DFT results

We ran DFT (r2SCAN) on LaYRh4Sn2 (P-6m2) and found that its real part of the dielectric function at 633 nm is -3.4 and its imaginary part of the dielectric function at 633 nm is 17. When Sb3 Se2 Te2 (C2/m, monoclinic) is calculated with r2SCAN+rVV10, the perceptual lightness L* is 83, the color coordinate a* is 1, the b* is -1 and the chroma (C*ab) is 2. When the amorphous HfO2–PbSn interface is calculated with DFT (r2SCAN) (remark: a learned potential made the glass), the Φm of the separated electrode is 3.98 eV and the rigid work of separation is 0.377 J/m². We ran r2SCAN+rVV10 on Na3 Nd2 Te6 Y1 (C2/m, monoclinic) and found that its mh* along a is 0.44 m0, its hole effective mass along b is 0.45 m0 and its hole effective mass perpendicular to the ab plane is 1.8 m0.